First-principles data

When Sc6N5 (space group C2/m) is calculated with LDA, the net moment per formula unit is 0.00 μB.

We ran r²SCAN on cubic silver copper fluoride (Ag$_{2}$Cu$_{2}$F$_{7}$) (space group Fd$\bar{3}$m) and found that its magnetic moment per formula unit is 3.00 μB.

We ran r2SCAN+rVV10 on monoclinic Ag$_{2}$TeSe$_{2}$ (space group C2/m) and found that its net magnetic moment is 0.00 μB/formula unit.

When monoclinic Mn-Fe-Pt-Ni compound Mn$_{2}$FePtNi$_{8}$ (space group Cm) is calculated with GGA-PBEsol (remark: another spin order may be lower), the net magnetic moment is 14.41 μB per formula unit.

When orthorhombic barium nickel indium oxide (BaNiInO$_{4}$) (space group Pmmn) is calculated with r2SCAN+U (remark: the magnetic order is undecided), the total magnetic moment per formula unit is 1.00 μB.

When rhombohedral indium hydroxide (In(OH)$_{3}$) (space group R$\bar{3}$) is calculated with r²SCAN, the magnetic moment is 0.00 μB per formula unit.

When hexagonal cesium cobalt trichloride (CsCoCl$_{3}$) (space group P6$_{3}$/mmc) is calculated with HSE03 (remark: other calculations of this phase find no net moment), the magnetic moment is 3.0 μB per formula unit.

We ran GGA-PBEsol on tetragonal Fe-Co-Sn compound FeCoSn$_{4}$ (space group I422) (remark: other calculations of this phase find no net moment) and found that its magnetic moment is 0.85 μB per formula unit.